First-principles data

With r²SCAN, harmonic, at constant volume, we obtain for Na₂ZnNiO₄ (P2/c, monoclinic) a r²SCAN-calculated harmonic lattice heat capacity C_v at 298 K of 156.0 J/(mol K).
Calculations on RbKPdP₂ (Cmcm, orthorhombic) (element: Rb) with r²SCAN, harmonic, at constant volume yield a r²SCAN-calculated harmonic lattice heat capacity C_v at 298 K of 116.5 J/(mol K).
With r²SCAN, harmonic, at constant volume, we obtain for NaLi₃Cl₄ (I4̄2m, tetragonal) a r²SCAN-calculated harmonic lattice heat capacity C_v at 298 K of 180.0 J/(mol K).
With r²SCAN, harmonic, at constant volume, we obtain for KNa₂B₃O₆ (C2/c, monoclinic) a r²SCAN-calculated harmonic lattice heat capacity C_v at 298 K of 194 J/(mol K).
Calculations on Be2NbN3 (Cc) with r²SCAN, harmonic, at constant volume yield a r²SCAN-calculated harmonic lattice heat capacity C_v at 298 K of 91.8 J/(mol K).
With r²SCAN+D4, harmonic, at constant volume, we obtain for AlTeBr₃Cl₄ (P2₁3, cubic) a r²SCAN-calculated harmonic lattice heat capacity C_v at 298 K of 207.9 J/(mol K).
With r²SCAN, harmonic, at constant volume, we obtain for B2 RhAl (Pm-3m) a r²SCAN-calculated harmonic lattice heat capacity C_v at 298 K of 44.2 J/(mol K).
Calculations on Pb2Bi2HgTe5 (P-3m1) with r²SCAN+rVV10, harmonic, at constant volume yield a r²SCAN-calculated harmonic lattice heat capacity C_v at 298 K of 247 J/(mol K).